DFT results

formula & space group & method & remark & result \\
\hline
BaLa$_2$VN$_4$ & Cmcm & HSE & - & sizes of the largest moments within atomic spheres (V) 0.57 μB \\
C15H15Hf & P63/m & HSE & - & sizes of the largest moments within atomic spheres (Hf) 0.34 μB \\
Cs$_3$Ag$_2$MnBr$_9$ & P-3m1 & HSE & - & sizes of the largest moments within atomic spheres (Mn) 4.39 μB \\
MgFeF$_4$ & P-1 & HSE & - & sizes of the largest moments within atomic spheres (Fe) 3.42 μB \\
Ba$_4$HoPt$_3$O$_{12}$ & C2/m & HSE & 4f moments left out & sizes of the largest moments within atomic spheres (Pt) 0.14 μB; sizes of the largest moments within atomic spheres (O) 0.11 μB \\
Sr3FeTiO7 & I4mm & HSE & - & sizes of the largest moments within atomic spheres (Fe) 3.52 μB \\
Ni$_2$Ta$_{11}$Se$_8$ & Pnnm & HSE & - & sizes of the largest moments within atomic spheres (Ni) 0.27 μB; sizes of the largest moments within atomic spheres (Ta) 0.17 μB \\
Li2MgFeF6 & P1 & HSE & - & sizes of the largest moments within atomic spheres (Fe) 3.45 μB \\
NaTl$_3$Cu$_4$Te$_2$O$_{12}$ & C2/m & HSE & - & sizes of the largest moments within atomic spheres (Cu) 0.73 μB; sizes of the largest moments within atomic spheres (O) 0.13 μB \\
CsTl2MnBr5 & I4/mcm & HSE & - & sizes of the largest moments within atomic spheres (Mn) 4.41 μB \\
MgNiGe$_2$O$_6$ & P2$_1$/c & HSE & - & sizes of the largest moments within atomic spheres (Ni) 1.72 μB \\
LiNiGeO4 & Imma & HSE & - & sizes of the largest moments within atomic spheres (Ni) 0.88 μB \\